{"compound": "tetragonal PbZrO4", "space_group": "I-4m2, #119", "method": "HSE06", "calculated band-gap energy [eV]": 2.80}
{"compound": "KTP-type KTiO5As", "experiment": "static permittivity 18", "method": "RPBE", "static relative permittivity": 17.9}
{"compound": "EuZrS3", "space_group": "Pnma", "method": "r2SCAN", "averaged Eu self-IFC [N/m]": 73, "averaged Zr self-IFC [N/m]": 150, "averaged S self-IFC [N/m]": 106}
{"compound": "orthorhombic Al4PtY", "space_group": "Cmcm, #63", "method": "r2SCAN", "free-carrier plasma energy without interband screening [eV]": 4.49, "minimum unscreened plasma energy over polarizations [eV]": 2.83, "lowest bulk plasmon energy [eV]": 15.95, "localized surface plasmon resonance quality factor −ε_1/ε_2 at 633 nm": 0.13, "solar absorptance of an opaque sample [%]": 39, "luminous transmittance T_lum for a 10 nm thin film [%]": 20}
{"compound": "cubic RhSr2", "space_group": "Fm-3m, #225", "method": "r2SCAN", "average volume per atom [Å³/atom]": 32.4}
{"compound": "monoclinic SnSrSe2", "space_group": "P2_1/m, #11", "method": "r2SCAN+rVV10", "energy above the hull (EAH) [meV/atom]": 41, "cohesive energy [eV per atom]": 4.10, "mass per unit volume [g/cm^3]": 5.18, "E_form (SOC) [eV per atom]": -1.385}
{"compound": "rhombohedral MoB3", "space_group": "R-3m, #166", "system": "(01-12) facet, terminated by a half-occupied layer of B, with MoB2 beneath", "method": "r2SCAN", "outward shift δz of outer B atoms with respect to mid-slab [Å]": -0.07}
{"compound": "tetragonal ordered Mg0.5Zn0.5O", "space_group": "P-4m2, #115", "system": "at 1.5 GPa", "method": "r2SCAN", "a [Å]": 3.228, "lattice parameter c [Å]": 4.485, "mass per unit volume [g/cm^3]": 4.322, "mean nearest-neighbor separation [Å]": 1.960, "minimum distance from Zn to its nearest neighbors [Å]": 1.976, "longest Zn bond length in the first coordination shell [Å]": 1.976}
{"compound": "monoclinic In2MnNiO6", "space_group": "P2_1/c, #14", "method": "r2SCAN+U", "G [GPa]": 86.8, "Young's modulus [GPa]": 227, "Poisson's ratio": 0.31, "mass per unit volume [g/cm^3]": 7.00, "modulus of hydrostatic compression [GPa]": 189, "universal anisotropic index": 0.20}
{"compound": "lautite (CuAsS)", "method": "r2SCAN", "root-mean-square displacement of Cu along one axis at 298 K [Å]": 0.114, "root-mean-square displacement of As along one axis at 298 K [Å]": 0.091, "root-mean-square displacement of S along one axis at 298 K [Å]": 0.094}
{"compound": "ZrRuTe", "space_group": "F-43m", "method": "revTPSS", "formation energy from the elements [eV per atom]": -0.68}
{"compound": "wurtzite-kesterite ZnAg2SiS4", "system": "point defect H(i), in the growth that favours it most", "method": "r2SCAN with HSE06 band edges", "defect formation energy ΔH_D,q (q = +1, E_F = E_V) [eV]": 0.07, "defect formation energy ΔH_D,q (q = 0, E_F = E_V) [eV]": 2.78, "defect formation energy ΔH_D,q (q = -1, E_F = E_V) [eV]": 3.82}
{"compound": "K2TiSi6O15", "space_group": "P21", "method": "HSE06", "calculated band-gap energy [eV]": 5.45}
{"compound": "α-NaFeO2-type HfSrN2", "system": "point defect Li(Sr)", "method": "r2SCAN with HSE06 band edges", "charge-state transition level (+3/-1) referenced to the VBM [eV]": 0.24, "charge-state transition level (+3/-1) under the CBM [eV]": 0.95}
{"compound": "trigonal Al2In2AsSb3", "space_group": "P3m1, #156", "method": "LAK", "average volume per atom [Å³/atom]": 32.1}
{"compound": "rhombohedral Co9Mn2Sc", "space_group": "R-3m, #166", "method": "r2SCAN", "average volume per atom [Å³/atom]": 12.6}
{"compound": "AlSnF7", "space_group": "Cmcm", "method": "HSE06", "calculated E_g (direct) [eV]": 5.01}
{"compound": "rhombohedral Ga6RuNiBa2", "space_group": "R-3m, #166", "method": "r2SCAN", "remark": "metallic, and in good metals electrons carry most of the heat", "bulk-to-shear modulus ratio": 1.94, "compressional wave velocity [km s⁻¹]": 4.40, "sound velocity v_T (shear mode) [km s⁻¹]": 2.43, "average elastic wave velocity v_m [km s⁻¹]": 2.71, "Debye characteristic temperature [K]": 291, "minimal lattice thermal conductivity (k_min) [W/(m·K)]": 0.67}
{"compound": "monoclinic CaCO3", "space_group": "P2_1, #4", "experiment": "CaCO3 (R-3c): formation enthalpy -1206.9 kJ/mol (298 K)", "method": "r2SCAN", "formation energy from the elements [eV per atom]": -2.42}
{"compound": "rhombohedral ordered In0.2Ga0.8P", "space_group": "R3m, #160", "method": "PBEsol", "remark": "doubtful", "static relative permittivity": 13.1}
{"compound": "BN", "space_group": "F-43m", "system": "In migration by the interstitial mechanism, zinc-blende, charge +1", "method": "r2SCAN", "barrier to long-range migration in three dimensions [eV]": 6.35}
{"compound": "orthorhombic Pd2S3", "space_group": "Pmmn, #59", "method": "vdW-DF-cx", "E_exf per unit area [meV/Å^2]": 19.8, "IP of the freestanding monolayer [eV]": 4.95, "net magnetic moment per unit area of a freestanding monolayer [μB per nm²]": 0, "calculated ΔE (lowest direct gap − fundamental gap, free-standing 1L) [eV]": 0.35, "calculated bandgap difference ΔE_g (isolated layer minus bulk crystal) [eV]": 0.30}
{"compound": "monoclinic NaH2AsO4·H2O", "space_group": "P2_1/m, #11", "method": "r2SCAN+rVV10", "√⟨u_a²⟩ of Na at 298 K [Å]": 0.150, "RMS atomic displacement (Na, b axis, 298 K) [Å]": 0.142, "rms displacement of Na along c at 298 K [Å]": 0.130, "√⟨u_a²⟩ of H at 298 K [Å]": 0.177, "RMS atomic displacement (H, b axis, 298 K) [Å]": 0.178, "rms displacement of H along c at 298 K [Å]": 0.168}
{"compound": "rhombohedral Ru4Ba7O15Br2", "space_group": "R-3m, #166", "method": "r2SCAN", "calculated E_CBM − E_VBM in the gapped spin channel [eV]": 0.88}
{"compound": "orthorhombic SnInAgS4", "space_group": "Imma, #74", "system": "at 600 K", "method": "r2SCAN", "percentage ratio of third-order to harmonic forces under classical thermal sampling": 27, "100 × τ_4ph⁻¹/τ_total⁻¹ for heat-carrying modes": 19, "coherence contribution to lattice thermal conductivity in percent": 22}
{"compound": "ZrO2", "space_group": "P42/nmc", "method": "PBEsol", "remark": "doubtful", "Grüneisen parameter at 300 K": 2.163}
{"compound": "monoclinic Zn2P2S6", "space_group": "C2/m, #12", "method": "TASK", "calculated direct–fundamental bandgap difference (TASK) [eV]": 0.09}
{"compound": "trigonal Ir12Sr2Si7", "space_group": "P-3, #147", "method": "r2SCAN", "formation energy from the elements [eV per atom]": -0.73}
{"compound": "WCoNi4", "space_group": "C2/m", "method": "r2SCAN", "average Bader volume of W [Å³]": 13.6, "average Bader volume of Co [Å³]": 10.6, "average Bader volume of Ni [Å³]": 10.9}
{"compound": "orthorhombic Bi4In2CaBa", "space_group": "Imma, #74", "method": "PET-OMAD-S (machine-learned potential)", "formation energy from the elements [eV per atom]": -0.44}
{"compound": "Na4CrV3O8", "space_group": "C2/m", "method": "r2SCAN+U", "electron effective mass [m_e]": 3.00}
{"compound": "monoclinic BaSrS2O6", "space_group": "C2/c, #15", "method": "r2SCAN shifted to the HSE06 gap", "photon energy hν at the 1 per micron onset of direct absorption [eV]": 6.00, "calculated optical absorption onset relative to E_g [eV]": 0.06, "photon energy hν at the 10 per micron onset of direct absorption [eV]": 6.25, "α at 589 nm (direct transitions only) [per μm]": 0.00, "η_max of an ideal 0.5 μm thick solar cell (direct transitions only) [%]": 0.0}